Calculated properties

crystal, space group, method, largest spin moment within a sphere [μB]
triclinic Na2Cu2Si4O11·2H2O, #2, r2SCAN+U, 0.74